Calculated properties

formula  symmetry  theory  remark  result
In5Ga3Se8  P3m1  rev-vdW-DF2  -  unit cell volume 449.4 Å³; number of formula units Z 1
fluorite-type HgF₂  -  PET-MAD (a learned potential that was trained on r2SCAN), at its own relaxed structure and not DFT's  -  unit cell volume (12 atoms) 170.9 Å³; volume per atom 14.24 Å³
Al1 Ga1 S3  R3c, No. 161  PET-OMat-S (machine-learned potential)  -  unit cell volume (hexagonal axes) 543.4 Å³; number of formula units Z 6
Ag2AuSn  F-43m  MACE-MPA-0 (machine-learned potential)  -  unit cell volume (Z = 4) 312.4 Å³
Co1 Te4 Ti4  I4/m, No. 87  DFT-PBEsol  -  cell volume 363.8 Å³; number of atoms in the cell 18
uvarovite garnet Ca₃Cr₂Si₃O₁₂  -  AM05  -  cell volume V 1726 Å³; number of atoms in the cell 160
B6 Gd1  Pm3̄m, No. 221  RPBE  -  unit cell volume 71.05 Å³; number of atoms in the cell 7
Ag3 Au2 Zn6  C2/m, No. 12  DFT-PBEsol  -  volume of the unit cell 354.3 Å³; number of formula units Z 2; volume per atom 16.11 Å³
La6 Sb4 Te7  Pmm2, No. 25  DFT (r2SCAN)  -  volume of the conventional unit cell 568.8 Å³; number of formula units Z 1
SmNiRuGe2  I-4m2  PET-OMat-S (machine-learned potential)  -  conventional cell volume 174.2 Å³; number of formula units Z 2
Nd1 Sb1 Te1  I4/mmm, No. 139  DFT-PBE  -  unit-cell volume 364.0 Å³; number of atoms in the cell 12
Al2 Cu3 Zn1  P4/mmm, No. 123  GAM  -  unit cell volume 80.67 Å³; number of atoms in the cell 6
Pb3GeSe4  Pm  r2SCAN+rVV10  -  volume of the conventional unit cell (Z = 1) 239.1 Å³; volume per atom 29.89 Å³
In4NP2As  P3m1  DFT (r2SCAN)  -  volume of the unit cell 379.3 Å³; number of formula units Z 2
Mg1 P1 Tl1  P4/nmm, No. 129  DFT-PBEsol  -  conventional cell volume (6 atoms) 137.1 Å³
Mn4 S8 Zn1  R3̄m, No. 166  DFT (r2SCAN)  -  volume of the conventional unit cell (hexagonal axes) 728.5 Å³; number of atoms in the cell 39
Ag2 Hf1 Ir1  P4/mmm, No. 123  DFT (r2SCAN)  -  unit cell volume (Z = 1) 68.71 Å³
K1 Mg1 Sb1  P4/nmm, No. 129  DFT-PBE  -  cell volume 195.5 Å³; number of atoms in the cell 6
La2 Sc1 Te1  Cmme, No. 67  PET-MAD-S 1.6 (machine-learned potential)  -  unit-cell volume 1077 Å³; number of formula units Z 8
Ag1 O6 P2  P2₁, No. 4  DFT (r2SCAN)  -  volume of the conventional unit cell (Z = 2) 297.5 Å³; volume per atom 16.53 Å³
ordered Ti₅Ta₀.₅Nb₀.₅  C2/m, No. 12  DFT (r2SCAN)  -  unit cell volume (24 atoms) 418.9 Å³
As4 Ba2 Fe3 K2 P4 Ru5  P1, No. 1  DFT (r2SCAN)  -  unit cell volume 414.4 Å³; number of formula units Z 1; volume per atom 20.72 Å³
NbP2  C2/m  HISS  -  unit cell volume 187.3 Å³; number of formula units Z 4
Al16 Ba8 O31  P1, No. 1  DFT (r2SCAN)  -  unit cell volume (55 atoms) 826.1 Å³
Zr2InB2  Cmmm  PET-MAD-S 1.6 (machine-learned potential)  doubtful: it relaxed to a cell whose proportions differ from the given one's by over 8%  cell volume (Z = 2) 156.3 Å³
F6 Hg6 O6 Te1  R3̄, No. 148  DFT (r2SCAN)  -  unit cell volume (hexagonal axes, Z = 3) 811.1 Å³
ordered In₀.₅Ga₀.₅S  R3m, No. 160  PBE+D3(BJ)  -  unit cell volume (hexagonal axes) 284.0 Å³; number of atoms in the cell 12
Au3 V1 Y2  R3̄m, No. 166  hybrid DFT (HSE06)  -  volume of the conventional unit cell (hexagonal axes) 378.3 Å³; number of formula units Z 3
F8 Rb2 Zn3  C2/m, No. 12  DFT (r2SCAN)  -  conventional cell volume 422.2 Å³; number of formula units Z 2
Al1 K1 Si1  P6̄m2, No. 187  DFT (r2SCAN)  doubtful: two programs disagree under PBEsol  cell volume (Z = 1) 85.09 Å³; volume per atom 28.36 Å³
Hf3WN6  Pcca  DFT (r2SCAN)  -  cell volume 976.8 Å³; number of atoms in the cell 80
FeNi2O4  Fd-3m  SevenNet-l3i5 (machine-learned potential)  -  volume of the conventional unit cell 584.9 Å³; number of atoms in the cell 56